{"compound": "Ti4Ni9Pd3", "space_group": "P-3m1", "method": "r2SCAN", "volume of the conventional unit cell (Z = 1) [Å³]": 197.4, "volume per atom [Å³]": 12.34}
{"compound": "WHfVO6", "space_group": "P312", "method": "LDA", "remark": "not the ground state", "volume of the conventional unit cell (Z = 1) [Å³]": 95.49}
{"compound": "LiVN2", "space_group": "I-42d", "method": "r2SCAN", "volume of the conventional unit cell [Å³]": 179.8, "number of formula units Z": 4}
{"compound": "Te2As2S", "space_group": "R-3m", "method": "LDA", "volume of the conventional unit cell (hexagonal axes, Z = 3) [Å³]": 367.2}